Li3Al2 (R-3m); PET-OMat-S (machine-learned potential); unit cell volume (hexagonal axes) 241.5 Å³; number of formula units Z 3
PdAuAgSn$_{2}$ (P3m1); DFT (r2SCAN); unit cell volume 103.2 Å³; number of atoms in the cell 5
Cu$_{2}$HgSiSSe$_{3}$ (Cm); DFT (r2SCAN); conventional cell volume 346.9 Å³; number of atoms in the cell 16
Zr$_{2}$NiGe$_{2}$ (C2/m); DFT (PBEsol); cell volume 329.8 Å³; number of atoms in the cell 20
BaPd$_{2}$PAs (P4mm); DFT (PBEsol); conventional cell volume 103.3 Å³; number of formula units Z 1
Bi$_{2}$Sb$_{2}$S$_{3}$Se$_{3}$ (Pmc2$_{1}$); rVV10; conventional cell volume 549.1 Å³; number of formula units Z 2
ScGaO3 (R3c); DFT-LDA; cell volume V (hexagonal axes, 30 atoms) 308.4 Å³
Sr$_{2}$PtAl (R3m); optB86b-vdW; unit-cell volume (hexagonal axes) 395.4 Å³; number of atoms in the cell 12; volume per atom 32.95 Å³
ZrTi$_{2}$O$_{6}$ (Pnma); DFT (r2SCAN); volume of the conventional unit cell (Z = 4) 380.5 Å³; volume per atom 10.57 Å³
TaNbCo6 (P4/mmm); SevenNet-l3i5 (machine-learned potential); cell volume V 96.90 Å³; number of formula units Z 1; volume per atom 12.11 Å³
TaNbC (P3m1); DFT (PBE); volume of the conventional unit cell 42.13 Å³; number of formula units Z 1
Ca$_{2}$ScTaO$_{6}$ (Pmm2); DFT-LDA; unit cell volume 125.5 Å³; number of formula units Z 1
ordered Hg$_{0.125}$Zn$_{0.875}$S$_{0.75}$Se$_{0.25}$ (P3m1); DFT (PBEsol); unit cell volume 331.0 Å³; number of atoms in the cell 16
ordered In$_{0.25}$Al$_{0.75}$Sb$_{0.75}$As$_{0.25}$ (P3m1); hybrid DFT (HSE06); volume of the unit cell 231.9 Å³; number of atoms in the cell 8
CoFe (Imma); MEAM (force field) (remark: doubtful: it relaxed to a cell whose proportions differ from the given one's by over 8%); cell volume (Z = 8) 185.1 Å³; volume per atom 11.57 Å³
SrCaAl (P4/nmm); DFT (r2SCAN); volume of the conventional unit cell (Z = 2) 215.8 Å³